{"compound": "amorphous La–O (40 at.% La and 60 at.% O)", "system": "W dopant on a La site (WLa), avg. over sites", "method": "r2SCAN meta-GGA", "remark": "the same calculation in HSE06 failed its lab check; a learned potential made the glass", "charge-state transition level (+3/+2) referenced to the VBM [eV]": 2.53, "charge-state transition level (+2/+1) referenced to the VBM [eV]": 2.60, "charge-state transition level (+1/0) referenced to the VBM [eV]": 3.09, "acceptor ionization energy (0/-1) [eV]": 3.35, "charge-state transition level (+3/+1) referenced to the VBM [eV]": 2.56}
{"compound": "tetragonal ZrO₂", "space_group": "P4₂/nmc, no. 137", "system": "Al at an interstitial site (Alᵢ)", "method": "HSE06 hybrid DFT", "remark": "further charges may be stable", "charge-state transition level (+3/+1) referenced to the VBM [eV]": 5.01, "charge-state transition level (+3/+1) under the CBM [eV]": 0.72}
{"compound": "monoclinic InNbO₄", "system": "vacancy on the O sublattice (VO), Wyckoff position 4g (0.24, 0.12, 0.6)", "method": "DD-RSH-CAM", "remark": "further charges may be stable", "charge-state transition level (+2/0) referenced to the VBM [eV]": 4.07, "charge-state transition level (+2/0) under the CBM [eV]": 1.88, "acceptor ionization energy (0/-1) [eV]": 4.54, "charge-state transition level (0/-1) under the CBM [eV]": 1.41, "charge-state transition level (-1/-2) referenced to the VBM [eV]": 5.86, "charge-state transition level (-1/-2) under the CBM [eV]": 0.09}
{"compound": "cubic ordered InAs₀.₂₅P₀.₇₅", "space_group": "P4̄3m, no. 215", "system": "vacancy on the P sublattice (VP)", "method": "DD-RSH-CAM", "charge-state transition level (+3/+1) referenced to the VBM [eV]": 0.15, "charge-state transition level (+3/+1) under the CBM [eV]": 1.03, "charge-state transition level (+1/-1) referenced to the VBM [eV]": 0.84, "charge-state transition level (+1/-1) under the CBM [eV]": 0.34}
{"compound": "GaAs", "system": "O–B complex (OAs–BGa)", "method": "HSE06 hybrid DFT", "remark": "B_Ga–O_As(-3) has rearranged away from the named sites", "charge-state transition level (-1/-3) referenced to the VBM [eV]": 1.17, "charge-state transition level (-1/-3) under the CBM [eV]": 0.18}
{"compound": "monoclinic CaAgScS₃", "space_group": "P2₁/m, no. 11", "system": "Ca antisite on the Ag site (CaAg)", "method": "r2SCAN with HSE06 band edges", "charge-state transition level (+1/0) referenced to the VBM [eV]": 1.54, "donor ionization energy (+1/0) [eV]": 0.02}
{"compound": "orthorhombic La₂MgZnTe₅", "space_group": "Cmc2₁, no. 36", "system": "vacancy on the La sublattice (VLa), position 4a, x/a = 0, y/b = 0.11, z/c = 0", "method": "r2SCAN+rVV10 with HSE06 band edges", "remark": "further charges may be stable", "charge-state transition level (+1/-1) referenced to the VBM [eV]": 0.04, "charge-state transition level (+1/-1) under the CBM [eV]": 1.34, "charge-state transition level (-1/-2) referenced to the VBM [eV]": 0.47, "charge-state transition level (-1/-2) under the CBM [eV]": 0.90, "charge-state transition level (-2/-3) referenced to the VBM [eV]": 0.59, "charge-state transition level (-2/-3) under the CBM [eV]": 0.78}
{"compound": "rhombohedral ordered Ga₁.₅Al₀.₅O₃", "space_group": "R3̄, no. 148", "system": "F dopant on an O site (FO), frac. coords [0.01, 0.7, 0.12], Wyckoff symbol 18f", "method": "HSE06 hybrid DFT", "charge-state transition level (+1/0) referenced to the VBM [eV]": 5.27, "donor ionization energy (+1/0) [eV]": 0.02}
{"compound": "tetragonal MgBeSi₂P₄", "space_group": "I4̄, no. 82", "system": "H at an interstitial site (Hᵢ)", "method": "r2SCAN with HSE06 band edges", "charge-state transition level (+1/-1) referenced to the VBM [eV]": 1.51, "charge-state transition level (+1/-1) under the CBM [eV]": 0.46}
{"compound": "orthorhombic Mo₂O₄(P₂O₇)", "space_group": "Pnma, no. 62", "system": "vacancy on the O sublattice (VO), Wyck. 4c, x/a = 0.05, y/b = 0.25, z/c = 0.08", "method": "DD-RSH-CAM", "remark": "further charges may be stable", "charge-state transition level (+2/+1) referenced to the VBM [eV]": 2.74, "charge-state transition level (+2/+1) under the CBM [eV]": 3.50}
{"compound": "beta-Li₃PO₄", "system": "H at an interstitial site (Hᵢ)", "method": "HSE06 hybrid DFT", "charge-state transition level (+1/-1) referenced to the VBM [eV]": 4.90, "charge-state transition level (+1/-1) under the CBM [eV]": 3.11}
{"compound": "orthorhombic ordered Hg₀.₅Cd₀.₅Te", "space_group": "Pmn2₁, no. 31", "system": "In dopant on a Cd site (InCd)", "method": "r2SCAN+rVV10 with HSE06 band edges", "charge-state transition level (+1/0) referenced to the VBM [eV]": 0.71, "donor ionization energy (+1/0) [eV]": 0.00}
{"compound": "ilmenite MgSnO₃", "system": "vacancy on the Mg sublattice (VMg)", "method": "r2SCAN with HSE06 band edges", "charge-state transition level (-1/-2) referenced to the VBM [eV]": 2.14, "charge-state transition level (-1/-2) under the CBM [eV]": 2.38}
{"compound": "CuAu-type In₀.₅Ga₀.₅As", "system": "Mg dopant on a Ga site (MgGa)", "method": "r2SCAN+rVV10 with HSE06 band edges", "acceptor ionization energy (0/-1) [eV]": 0.02, "charge-state transition level (0/-1) under the CBM [eV]": 0.68}
{"compound": "monoclinic HfO2", "space_group": "P21/c", "system": "Al on Hf's site next to Si on Hf's site", "method": "PBE0", "remark": "the host may rearrange around Al_Hf–Si_Hf(+1); the host may rearrange around Al_Hf–Si_Hf(+2)", "charge-state transition level (+2/+1) referenced to the VBM [eV]": 0.68}
{"compound": "CsOH", "space_group": "Pnma", "system": "interstitial H", "method": "DD-RSH-CAM", "charge-state transition level (+1/-1) referenced to the VBM [eV]": 5.61, "charge-state transition level (+1/-1) under the CBM [eV]": 2.16}